First-principles data

[DFT (PBEsol)] Ag2HgSnSTe3 in Cm: volume of the unit cell (16 atoms) = 485.2 Å³
[EAM (force field)] L12 Al3Zr in No. 221: cell volume V (Z = 1) = 73.65 Å³, volume per atom = 18.41 Å³
[rev-vdW-DF2] MnS6F2 in C2/m: volume of the unit cell = 333.8 Å³, number of atoms in the cell = 18, volume per atom = 18.55 Å³
[DFT (r2SCAN)] Lu4O in No. 221: unit cell volume = 110.7 Å³, number of formula units Z = 1
[CHGNet 0.3.0 (machine-learned potential)] willemite-II Si3N4 in No. 220: volume of the conventional unit cell = 273.0 Å³, number of atoms in the cell = 28, volume per atom = 9.751 Å³
[r²SCAN+rVV10] NbBiSb2Te6 in No. 1: unit-cell volume = 2558 Å³, number of formula units Z = 8, volume per atom = 31.97 Å³
[DFT (PBEsol)] ordered GaAs0.8Sb0.2 in No. 44: volume of the conventional unit cell (20 atoms) = 475.6 Å³, volume per atom = 23.78 Å³
[DFT (r2SCAN)] Zr3Ni4Ge4 in Immm: volume of the conventional unit cell (Z = 2) = 329.3 Å³